Computed values

crystal; symmetry; system; functional; remark; result
ReK3TeO8; R3m, no. 160; -; DFT-r2SCAN; -; "average Bader volume of K 19.4 Å^3; average Bader volume of Re 11.6 Å^3; average Bader volume of Te 12.7 Å^3; average Bader volume of O 18.0 Å^3"
SnSr2Sb4; P-4m2, no. 115; -; r²SCAN+rVV10; -; "reflectance at 450 nm 43 %; reflectance at 550 nm 31 %; reflectance at 633 nm 35 %; reflectance at 650 nm 36 %"
sinkankasite MnAl(HPO4)2(OH)·6H2O; -; -; r²SCAN+U+rVV10; -; electron effective mass m* 0.53 m0
IrPbCl6; P-1, no. 2; -; r²SCAN+rVV10; -; energy separation to the next valence band of the same spin 0.01 eV
BiY3O3; C2/m, no. 12; oxygen on the bismuth site (O(Bi)), in the growth environment that most promotes this defect; r²SCAN with HSE06 band edges; -; "ΔEf(q = +1) with the Fermi energy at the VBM 0.96 eV; ΔEf(q = 0) with the Fermi energy at the VBM 1.11 eV; ΔEf(q = -1) with the Fermi energy at the VBM 1.51 eV"
PdTh6Sb2; P-62m, no. 189; -; r²SCAN+rVV10; -; "Th 6d projected DOS at the Fermi level (states/eV per Th atom) 0.87; Th 5f projected DOS at the Fermi level (states/eV per Th atom) 0.30; Pd 4d projected DOS at the Fermi level (states/eV per Pd atom) 0.15; Sb 5s projected DOS at the Fermi level (states/eV per Sb atom) 0.020; Sb 5p projected DOS at the Fermi level (states/eV per Sb atom) 0.16"
Co4MgLa8; C2/m, no. 12; -; DFT-r2SCAN; -; "avg. Bader charge (La) 0.88 e; avg. Bader charge (Mg) -0.92 e; avg. Bader charge (Co) -1.53 e"
Co6VMn2Ge3; Immm, no. 71; -; DFT-r2SCAN; -; net magnetization 1.08 μB per atom
C14H24Br3CoN4; P-1, no. 2; -; r²SCAN+rVV10; -; "electron effective mass mn* (density of states) 3.6 m0; effective density of states for electrons at room temperature 1.7e+20 cm^-3; energy of the next conduction band above the lowest one 0.08 eV; hole effective mass mp* 2.0 m0; hole DOS effective mass 3.8 m0; 300 K effective density of valence-band states NV 1.9e+20 cm^-3"
AgPtMg3; Cmcm, no. 63; -; DFT-r2SCAN; -; bulk elastic modulus 70 GPa
NbW3S8; Pmm2; -; r²SCAN+rVV10; -; "hyperbolic spectral bandwidth Δ(ħω) 0.16 eV; mean interband ε″ (800–2500 nm) 2.5"
Al2MgCl8; C2/c, no. 15; -; r²SCAN+rVV10; -; cell volume per atom 25.3 A^3/atom
TaScMg2O6; R3, no. 146; 600 K; DFT-r2SCAN; -; "lattice thermal conductivity along the a axis within a single 100 nm grain 3.1 W/m·K; κL along b in a single 100 nm grain 3.1 W/m·K; grain-interior phonon thermal conductivity parallel to c at 100 nm grain size 2.9 W/m·K"
LiKSi2O5; P21, no. 4; -; DFT-r2SCAN; -; "largest electro-optic tensor element rij 0.77 pm/V; max. electro-optic FOM (n³r) 2.86 pm/V; maximum n³r/ε with ε along the applied field 0.48 pm/V"
IrNbTi2; Ama2, no. 40; -; DFT-r2SCAN; -; "elastic constant C44 93.8 GPa; elastic constant C55 56.7 GPa; elastic constant C66 57.0 GPa"
Na2CoSe2; Ibam; -; DFT-r2SCAN; -; "elastic constant C11 41.6 GPa; elastic constant C12 29.6 GPa; elastic constant C13 22.1 GPa; elastic constant C22 53.3 GPa; elastic constant C23 18.1 GPa; elastic constant C33 48.7 GPa"
Cu2Zn0.667Mg0.333SiSe4; Pmn21; random alloy; DFT-r2SCAN; -; cell volume per atom 21.4 A^3/atom
Ga4Sc4La3; Immm, no. 71; -; DFT-r2SCAN; -; "closest Ga–Ga contact distance 2.79 angstrom; minimum Sc–Ga interatomic distance 2.86 angstrom; minimum La–Ga interatomic distance 3.24 angstrom"
TiTeSe4; Imma, no. 74; holes; r²SCAN + spin-orbit coupling; The undoped crystal's own electrons and holes change the coefficient by 10 μV/K or more up to 10¹⁸ per cm³ at 300 K, up to 10¹⁹ at 600 K and up to 10²⁰ at 900 K, and the second set's often at heavier doping and lower temperature too. Those values hang on the gap, and on giving electrons and holes the same relaxation time. r2SCAN usually makes a gap too narrow. HSE06 gives these bands a gap of 0.45 eV; "thermopower S with 1e+18 carriers/cm³ at 900 K 99 μV/K; thermopower S with 1e+19 carriers/cm³ at 900 K 122 μV/K; thermopower S with 1e+20 carriers/cm³ at 900 K 162 μV/K; thermopower S with 1e+21 carriers/cm³ at 900 K 87 μV/K"
TbNaSe2; R-3m, no. 166; 300 K; r²SCAN+rVV10; -; "phonon frequency at 50% of cumulative κ_lat (grain size 100 nm) 71 cm^-1; phonon frequency at 90% of cumulative κ_lat (grain size 100 nm) 144 cm^-1"
MgCN2; R-3m, no. 166; vacancy on the nitrogen sublattice (V(N)); DFT-HSE06; -; "transition level ε(0/+) measured from the VBM 4.06 eV; transition level ε(0/+) measured down from the CBM 1.02 eV"
VCu3Se4; P-43m, no. 215; -; DFT-r2SCAN; -; highest longitudinal-optic (LO) polar mode frequency 353 cm^-1
TiMn2Ir3; Cmmm; -; r²SCAN + spin-orbit coupling; -; spin-only saturation magnetization μ₀M_s 1.22 T
Cs3BAs2; C2/c, no. 15; electrons; r²SCAN + spin-orbit coupling; -; "thermopower S with 1e+18 carriers/cm³ at 900 K -675 μV/K; thermopower S with 1e+19 carriers/cm³ at 900 K -477 μV/K; thermopower S with 1e+20 carriers/cm³ at 900 K -282 μV/K; thermopower S with 1e+21 carriers/cm³ at 900 K -102 μV/K"